{"formula": "barium magnesium oxide BaMgO2", "sg": "P4/nmm, No. 129", "case": "chlorine on the oxygen site, Wyckoff position 2c at (0.25, 0.25, 0.66)", "xc": "DFT-HSE06", "transition level ε(+/0) measured from the VBM [eV]": 4.17, "transition level ε(+/0) measured down from the CBM [eV]": 0.02}
{"formula": "Ba(BF4)2", "sg": "C2/m, No. 12", "xc": "DFT-r2SCAN", "average atomic basin volume of barium from Bader analysis [Å³]": 23.3, "average atomic basin volume of boron from Bader analysis [Å³]": 1.0, "average atomic basin volume of fluorine from Bader analysis [Å³]": 14.1}
{"formula": "MnCu2Ga", "sg": "P4/mmm", "xc": "DFT-r2SCAN", "remark": "not the ground state", "electronic DOS in a window of about ±0.2 eV centered on the Fermi energy [states/eV per atom]": 0.518, "⟨vF⟩ [10⁵ m/s]": 5.896, "DOS spin polarization near EF [%]": -35.78, "max. atomic spin moment ms [μB]": 3.790}
{"formula": "EuGeSbO6", "sg": "P312, No. 149", "xc": "DFT-r2SCAN", "abs(CQ) for Sb [MHz]": 57.9, "highest-frequency Sb NQR line [MHz]": 17.4, "EFG Vzz (O) [×10²¹ V/m²]": -8.60, "O quadrupolar asymmetry parameter ηQ": 0.62, "abs(CQ) for O [MHz]": 5.32, "highest-frequency O NQR line [MHz]": 1.50}
{"formula": "Ca3Au4Al2", "sg": "C2/m", "xc": "DFT-r2SCAN", "Au–Al nearest-neighbor distance [angstrom]": 2.56, "Ca–Au nearest-neighbor distance [angstrom]": 3.00}
{"formula": "KCaMoF6", "sg": "P-31c", "xc": "r2SCAN+U shifted to the HSE06 gap", "RI (long-wavelength limit)": 1.46, "optical permittivity ε_opt": 2.13, "refractive index n (λ = 589 nm)": 1.47, "Δn (long-wavelength limit)": 0.029, "birefringence at 589 nm": 0.031, "Vd": 66}
{"formula": "BaCaAl4O8", "sg": "Pm", "case": "-1.5% biaxial strain in the (100) plane", "xc": "PET-OMat-S (machine-learned potential)", "strain energy [meV atom⁻¹]": 4.040, "half-trace of the in-plane stress tensor (compression negative) [GPa]": -3.859}
{"formula": "intermetallic CrRhPtPd", "sg": "P4mm, No. 99", "case": "(100) in-plane biaxial strain of +3%", "xc": "vdW-DF2", "net magnetic moment μ [μB per atom]": 0.00}
{"formula": "indium telluride InTe", "sg": "R3m, No. 160", "case": "missing tellurium atom, 3a position with (x, y, z) = (0, 0, 0.49)", "xc": "r2SCAN+rVV10 with HSE06 band edges", "remark": "further charges may be stable", "PL band width W(300 K) for hole capture by the -2 state [eV]": 0.25}
{"formula": "barium gallium aluminum germanide Ba3GaAlGe2", "sg": "Imm2, No. 44", "xc": "DFT-r2SCAN", "temperature coefficient of resistance (TCR) at 300 K [% per K]": 0.35, "resistivity ρ at T = 77 K [uOhm cm]": 20, "electrical resistivity ρ at 300 K of a 8 nm wire oriented along the most favourable of the three axes [uOhm cm]": 65, "current-weighted average electron MFP ⟨ℓ⟩ at 300 K [nm]": 4.7, "τ_Drude (300 K) [fs]": 11, "electronic contribution to the thermal conductivity at 300 K (Wiedemann–Franz law) [W/(m K)]": 7.2}
{"formula": "vanadium chromium gallium nitride V3CrGa2N2", "sg": "P3m1, No. 156", "xc": "DFT-r2SCAN", "V 3d electron count per atom (filled states)": 3.8, "EF-referenced center of mass of the occupied V 3d partial DOS [eV]": -2.47, "Cr 3d electron count per atom (filled states)": 4.8, "EF-referenced center of mass of the occupied Cr 3d partial DOS [eV]": -2.81, "Ga 4s electron count per atom (filled states)": 1.1, "EF-referenced center of mass of the occupied Ga 4s partial DOS [eV]": -6.86}
{"formula": "cesium lithium manganese hydride Cs2LiMnH6", "sg": "P-3, No. 147", "case": "neutral hydrogen interstitial, cell size N_atoms = 30", "xc": "DFT-r2SCAN", "remark": "doubtful: the result may have an error that comes from the set-up or the analysis", "largest host-atom relaxation distance [angstrom]": 1.157}